Calculated properties

With r²SCAN, we obtain for BrF3FrSb in P-1, No. 2 a conduction-band effective mass of 1.10 m_0.
With TASK, we obtain for CdCs2HSb in P2_1/m, No. 11 a conduction-band effective mass of 0.27 m_0.